Simulation summary

Task: estimate the r2SCAN+rVV10 result for NaPbBi (space group Cmc21).
Answer: Bi 6p PDOS per atom integrated over occupied states 3.5 and normalized first moment of the occupied Bi 6p projected density of states about EF -2.31 eV

Task: estimate the QSGW with the vertex result for Sr2AuSb (space group Fm-3m).
Answer: quasiparticle band gap from QSGW including vertex corrections 1.05 eV and minimum direct band gap from QSGW with vertex corrections 1.18 eV

Q: What does DFT-r2SCAN give for a (011) slab of MnCoAl12 (space group Amm2) (top layer Al, then Al, 2 Al, 2 Al, Al and Mn)?
A: The WF is 4.15 eV.

Q: What does DFT-HSE06 give for Ba2Ag2Se3 (space group C2/m)?
A: The electronic dielectric constant is 6.17, the real part of the refractive index is 2.48, the birefringence magnitude is 0.083, the sub-gap reflectivity R is 0.181 and the electronic polarisability is 29.6 Å³ per formula unit.

Task: estimate the vdW-DF-C09 result for In2PbCl6 (space group R3).
Answer: ΔHf -1.45 eV per atom

Task: estimate the DFT-HSE06 result for Sr2EuAsCl3 (space group P4/mmm).
Answer: calculated minimum direct band gap 1.86 eV

Task: estimate the DFT-HSE06 result for K4TeSe (space group P4/mmm) (on the lattice of Rb4TeSe).
Answer: average nearest-neighbor distance ⟨dNN⟩ 3.568 Å and mean distance between the potassium site and the 10 closest atoms 3.934 Å

Task: estimate the DFT-r2SCAN result for indium orthovanadate (space group Pmc21) (non-spin-polarized).
Answer: density ρ 5.32 g/cc and E_coh 5.09 eV per atom
In the lab, InVO4 (phase not stated) shows a density of 4.61 g/cm³ (crystalline phase).